Simulation summary

1. In5AlP5Sb (P3m1, No. 156), neutral In-on-P antisite defect (site 2 of 5), 48-atom cell: LDA total magnetization of the cell 0.000 Bohr magnetons, maximum local spin moment 0.000 Bohr magnetons
2. Cs2KMoF6 (Fm-3m, No. 225), Ba incorporated on the Cs sublattice, 1 in 6: HSEsol total magnetization of the cell 8 Bohr magnetons, maximum local spin moment 1.932 Bohr magnetons
3. chalcopyrite AgAlS2, Fe incorporated on the Al sublattice, 10% Fe: PBEsol total magnetization of the cell 5 Bohr magnetons, maximum local spin moment 3.394 Bohr magnetons
4. TiVMo2O10 (P4, No. 75), W incorporated on the Mo sublattice, 1 in 4: N12 total magnetization of the cell 2.001 Bohr magnetons, maximum local spin moment 0.861 Bohr magnetons
5. Li7TaO6 (R3, No. 146), Si incorporated on the Li sublattice (site 3 of 3), 3.57% Si: r2SCAN total magnetization of the cell 1 Bohr magnetons